Calculated properties

Crystal & Symmetry & Functional & Result \\
\hline
TaRh & P21/m, no. 11 & PBEsol+DMFT & electronic specific-heat coefficient γ 3.132 mJ/(mol K²) \\
Cd(CH4N2S)2(SCN)2·2H2O & P-1 & r2SCAN+rVV10 & CV,m at 50 K 102 J/(mol K); CV,m at 100 K 197 J/(mol K); CV,m at 200 K 304 J/(mol K); CV,m at 298 K 380 J/(mol K); CV,m at 600 K 505 J/(mol K); CV,m at 1000 K 583 J/(mol K) \\